Computed values

* Ba3SrS4 [Cmmm]: r²SCAN+rVV10 mean on site force constant (Ba) 79 N/m, mean on site force constant (Sr) 66 N/m, mean on site force constant (S) 66 N/m
* Ba2IrGa6 [P-3m1, No. 164]: r²SCAN width of hyperbolic range 0.00 eV, mean interband ε2 from 800 to 2500 nm 41
* Pa2PoO7 [R-3m, No. 166]: r²SCAN + spin-orbit coupling r2SCAN gap with the coupling 2.30 eV
* Cu3HfTe4 [P-43m, No. 215]: r²SCAN+rVV10 electrons per atom (filled shells, Te 5p) 4.5, band centre from the Fermi level (filled shells, Te 5p) -2.54 eV
* CaMnAl4 [Pmma, No. 51]: r²SCAN + spin-orbit coupling magnetic anisotropy constant 0.013 MJ/m³, magnetic hardness parameter 0.48, bound on the energy product 14 kJ/m³, spin magnetisation 0.26 T
* Ni3Co3Te2O16 [Cm]: r²SCAN+U states at the Fermi level per eV per atom of its element (Ni 3d) 0.32, states at the Fermi level per eV per atom of its element (Co 3d) 0.28, states at the Fermi level per eV per atom of its element (Te 5s) 0.003, states at the Fermi level per eV per atom of its element (Te 5p) 0.020, states at the Fermi level per eV per atom of its element (O 2p) 0.21
* Ba2PdO3 [Immm], holes: r²SCAN + spin-orbit coupling (remark: The undoped crystal's own electrons and holes change the coefficient by 10 μV/K or more up to 10¹⁸ per cm³ at 300 K, up to 10²⁰ at 600 K and up to 10²⁰ at 900 K, and the second set's often at heavier doping and lower temperature too. Those values, of which some even have their sign reversed, hang on the gap, and on giving electrons and holes the same relaxation time. r2SCAN usually makes a gap too narrow. HSE06 gives these bands a gap of 1.70 eV) highest power factor over relaxation time (300 K) 8.9 ×10¹⁰ W/(m K² s), highest power factor over relaxation time (600 K) 18 ×10¹⁰ W/(m K² s), highest power factor over relaxation time (900 K) 32 ×10¹⁰ W/(m K² s)
* Li3Tl(NO3)4 [R32]: r²SCAN formation energy -0.88 eV/atom
* CsAuBr6 [R-3, No. 148]: PBEsol volume 31.5 Å³/atom
* Sr2PO3N [Pnma], S on N's site: r²SCAN with HSE06 band edges transition level above valence band (+1/-1) 3.62 eV, transition level below conduction band (+1/-1) 1.62 eV
* amorphous 43.8In2O3-46.2MgO-10Al2O3 (mol%): r²SCAN+rVV10 (remark: a learned potential made the glass) Cahill-Pohl minimum thermal conductivity at 300 K 1.0 W/(m K), Cahill-Pohl minimum thermal conductivity at high temperature 1.2 W/(m K), longitudinal speed of sound 5.50 km/s, transverse speed of sound 2.85 km/s
* Sr3La2UN6 [C2/m, No. 12]: HSE06 theoretical band gap 2.03 eV
* YBO3 [R-3c]: r²SCAN mean phonon frequency (Y) 177 cm-1, mean phonon frequency (B) 895 cm-1, mean phonon frequency (O) 480 cm-1
* Fr2KLuI6 [Fm-3m, No. 225]: r²SCAN + spin-orbit coupling valence spin splitting 0.00 meV, valence spin splitting coefficient α 0.00 eV Å, conduction spin splitting 0.00 meV, conduction spin splitting coefficient α 0.00 eV Å
* Sc3As2S [P-3m1], (10-10) surface, ending in Sc (out of ScAs) over As (out of ScAs) and ScS: r²SCAN work function 2.70 eV
* YSc6InN8 [C2/m, No. 12]: rSCAN volume 12.0 Å³/atom